Simulation summary

crystal & space group & theory & result \\
\hline
rhombohedral Hg₃S₂Se & R3m & PET-OMat-S (machine-learned potential) & volume of the conventional unit cell (hexagonal axes, 18 atoms) 508.4 Å³; volume per atom 28.24 Å³ \\
rhombohedral Co₆Ir & R-3m & DFT (r2SCAN) & volume of the conventional unit cell (hexagonal axes, 21 atoms) 243.8 Å³ \\
Bi4Se4ICl3 & Cm & rVV10 & volume of the conventional unit cell 763.4 Å³; number of formula units Z 2 \\
Cs2LiInCl6 & Fm-3m & CHGNet 0.3.0 (machine-learned potential) & volume of the conventional unit cell 1142 Å³; number of atoms in the cell 40 \\
rhombohedral HgS & R3m & revTPSS & volume of the conventional unit cell (hexagonal axes, Z = 9) 478.9 Å³; volume per atom 26.60 Å³ \\
rhombohedral Zr₂Cu₅ & R-3m & DFT (r2SCAN) & volume of the conventional unit cell (hexagonal axes) 315.2 Å³; number of atoms in the cell 21 \\
tetragonal Lu₂GeMoO₈ & I-4 & DFT (r2SCAN) & volume of the conventional unit cell 274.7 Å³; number of formula units Z 2 \\
Fe10Ga4Te3 & P63/m & DFT (r2SCAN) & volume of the conventional unit cell 531.1 Å³; number of atoms in the cell 34 \\